Calculated properties

When Ag₂PdMg₆ (space group P3̄m1, #164) is calculated with DFT (r2SCAN), the energy above hull is 38 meV/atom, the cohesive energy is 2.48 eV/atom, the states at Fermi level is 0.30 per eV per atom, the unenhanced Sommerfeld coefficient is 6.39 mJ/(mol K²) and the density is 4.63 g/cm³.
We ran DFT (r2SCAN) on AlCo₂Zr₂ (space group Cmmm, #65) and found that its energy above hull is 124 meV/atom, its cohesive energy is 5.21 eV/atom, its states at Fermi level is 0.49 per eV per atom, its unenhanced Sommerfeld coefficient is 5.75 mJ/(mol K²) and its density is 6.55 g/cm³.